* Be2 Cu1 Ga1 Te4 (I4̄), hydrogen interstitial (Hᵢ): r2SCAN, against HSE06's band edges defect's donor level, below the conduction-band bottom 0.87 eV, defect's deepest level, from the nearer band edge 0.74 eV, defect's acceptor level, above the valence-band top 0.74 eV, formation energy of interstitial H⁺ at the valence-band top 1.42 eV
* Al1 In1 O3 (R3c), hydrogen interstitial (Hᵢ): a hydrogen-like model (on r2SCAN's band mass) (remark: a hydrogen-like estimate) defect's donor level, below the conduction-band bottom 0.03 eV, defect's deepest level, from the nearer band edge 0.03 eV
* LiAgCdSiO4 (I-4), Pd on Ag's site: r2SCAN+rVV10, against HSE06's band edges defect's donor level, below the conduction-band bottom 1.22 eV, defect's deepest level, from the nearer band edge 1.13 eV, peak energy of the acceptor's emission 0.17 eV, defect's classical barrier to capture 0.01 eV
* Ge1 Hf3 O8 (I4̄2m), sodium interstitial (Naᵢ): r2SCAN, against HSE06's band edges defect's donor level, below the conduction-band bottom 1.55 eV, defect's acceptor level, above the valence-band top 4.84 eV, defect's deepest level, from the nearer band edge 1.55 eV